DFT results

Within DFT-PBEsol, GaScIn₂N₄ [R3m] is found to have a lowest optical phonon at the zone centre (negative if imaginary) of 90.94 cm⁻¹, a mean lattice thermal conductivity at 300 K of 4.069 W/(m K), a lattice thermal conductivity across the c axis at 300 K of 4.596 W/(m K) and a mean lattice thermal conductivity at 300 K with a single isotope of each element of 4.076 W/(m K). Tl₂Pt₃Se₄ [Cmmm] was studied in r²SCAN+rVV10, where its density equals 10.60 g/cm³, its cohesive energy equals 4.16 eV/atom and its states at Fermi level equals 0.04 per eV per atom. Within DFT (LDA), KInF4 [I-4m2] (remark: doubtful) is found to have a lowest optical phonon at the zone centre (negative if imaginary) of -148.6 cm⁻¹. A (1 1 0)-oriented surface of orthorhombic tridymite (SiO₂) [C222₁] (4.4 Å thick film) was studied in HSE06@PBE, where its surface ionization energy equals 9.7 eV. When SiO2 (amorphous) is measured, the surface ionisation energy is 9.4 eV.